Task: estimate the PET-OMAD-S (machine-learned potential) result for InGa5BP7 (R3m).
Answer: conventional cell volume (hexagonal axes) 820.5 Å³, number of formula units Z 3 and volume per atom 19.53 Å³

Task: estimate the PBEsol result for trigonal In2Ti4CN (P-3m1).
Answer: conventional cell volume 115.0 Å³, number of atoms in the cell 8 and volume per atom 14.38 Å³

Task: estimate the PET-OMAD-S (machine-learned potential) result for CoNiGeSi (Pmc21).
Answer: conventional cell volume (8 atoms) 97.94 Å³

Task: estimate the r2SCAN+D3(BJ)+SOC result for monoclinic SnZnCs2Te2Se2 (C2).
Answer: conventional cell volume 561.1 Å³, number of atoms in the cell 16 and volume per atom 35.07 Å³

Task: estimate the r2SCAN result for orthorhombic MgSrB2O5 (Pbca).
Answer: conventional cell volume 778.3 Å³ and number of atoms in the cell 72

Task: estimate the PBEsol result for orthorhombic Cs2Te3 (Cmc21).
Answer: conventional cell volume 851.8 Å³, number of atoms in the cell 20 and volume per atom 42.59 Å³

Task: estimate the optB88-vdW result for tetragonal Pt3V2 (I4/mmm).
Answer: conventional cell volume 146.1 Å³, number of formula units Z 2 and volume per atom 14.61 Å³

Q: What does MACE-MPA-0 (machine-learned potential) give for orthorhombic Co3MnB2 (Fmm2)?
A: The conventional cell volume (Z = 4) is 208.3 Å³.